Formula & Space group & Method & Result & observed \\
\hline
bcc Sb & - & r2SCAN+rVV10 & density 7.63 g/cm³; energy above competing phases 319 meV/atom; cohesive energy 2.48 eV/atom; states at Fermi level 0.59 per eV per atom & Sb (R-3m): density = 6.62 g/cm³ (as-cast); Sb (rhombohedral, R-3m): cohesive energy = 2.75 eV per atom \\
EuRh2P2 (europium rhodium phosphide) & #139 & r²SCAN & density 7.92 g/cm³; energy above competing phases 68 meV/atom; cohesive energy 5.06 eV/atom; states at Fermi level 0.54 per eV per atom & - \\
Cs3GaCl6 (cesium gallium chloride) & #216 & r²SCAN & density 3.24 g/cm³; energy above competing phases 29 meV/atom; cohesive energy 3.21 eV/atom & - \\
CeNiSb (cerium nickel antimonide) & #194 & r²SCAN & density 7.71 g/cm³; energy above competing phases 40 meV/atom; cohesive energy 4.63 eV/atom; states at Fermi level 0.43 per eV per atom & - \\